{"formula": "inverse perovskite Nd3InN", "xc": "DFT (PBE)", "unit cell volume [Å³]": 128.1, "number of formula units Z": 1, "volume per atom [Å³]": 25.61}
{"formula": "Ga5N3As2", "sg": "Cm", "xc": "SOGGA", "conventional cell volume [Å³]": 299.9, "number of formula units Z": 2}
{"formula": "H4 Li3 Na1 Se4", "sg": "P2", "xc": "DFT (r2SCAN)", "cell volume V [Å³]": 237.4, "number of formula units Z": 1}
{"formula": "C1 N1 Rb1", "sg": "Pmmn", "xc": "r2SCAN0", "volume of the unit cell [Å³]": 156.5, "number of formula units Z": 2}
{"formula": "As2 Ga1 In4 Sb3", "sg": "R3m", "xc": "HISS", "cell volume V (hexagonal axes) [Å³]": 914.5, "number of formula units Z": 3}
{"formula": "cubic SrMoO3", "xc": "AM05", "unit cell volume [Å³]": 61.72, "number of formula units Z": 1}
{"formula": "Ba4Ni2Zn", "sg": "P-3m1", "xc": "DFT (PBEsol)", "unit cell volume (7 atoms) [Å³]": 250.4}
{"formula": "cubic PbZrO3", "sg": "Pm-3m", "xc": "DFT (PBE)", "volume of the conventional unit cell (Z = 1) [Å³]": 72.93, "volume per atom [Å³]": 14.59}